First-principles data

We ran DFT (r2SCAN) on GeN [P-1] and found that its unit cell volume (40 atoms) is 550.8 Å³.

We ran MEAM (force field) on Ni3Fe [Fm-3m] and found that its volume of the conventional unit cell (16 atoms) is 180.4 Å³ and its volume per atom is 11.28 Å³.

When Pb2Zr2Se3Te3 [Amm2] is calculated with PET-OMat-S (machine-learned potential), the volume of the conventional unit cell is 718.1 Å³, the number of formula units Z is 2 and the volume per atom is 35.90 Å³.

We ran r²SCAN+rVV10 on Pd2CuAl [P4/mmm] and found that its unit cell volume (4 atoms) is 53.74 Å³ and its volume per atom is 13.43 Å³.

We ran DFT (r2SCAN) on Zn17RhW18N36 [C2/m] and found that its unit-cell volume is 1421 Å³, its number of formula units Z is 2 and its volume per atom is 9.870 Å³.

We ran DFT (PBEsol) on BaSnN2 [I-42d] and found that its unit cell volume is 289.8 Å³ and its number of atoms in the cell is 16.

We ran DFT (PBEsol) on CaSrZr2O6 [P4/mmm] and found that its unit cell volume is 138.6 Å³, its number of atoms in the cell is 10 and its volume per atom is 13.86 Å³.

We ran DFT (r2SCAN) on Ba4BiTeSBr [I-4m2] and found that its unit cell volume (Z = 2) is 653.7 Å³ and its volume per atom is 40.85 Å³.